manganese antimonide (Pmma) was studied in r2SCAN, where its states at Fermi level with spin-orbit coupling equals 0.47 per eV per atom. Bi3Se4 (bismuth selenide) (Cmmm) was studied in r2SCAN+rVV10, where its states at Fermi level with spin-orbit coupling equals 0.28 per eV per atom. Au2RuF8 (gold ruthenium fluoride) (P-1) was studied in r2SCAN+rVV10, where its states at Fermi level with spin-orbit coupling equals 0.16 per eV per atom. Within r2SCAN+rVV10, Bi2Y6SbTe3 (C2/m) is found to have a states at Fermi level with spin-orbit coupling of 0.40 per eV per atom.